Simulation summary

We ran r²SCAN+rVV10 on tetragonal MnFeGa2 (P4/mmm) and found that its total magnetic moment is 0.00 μB/formula unit.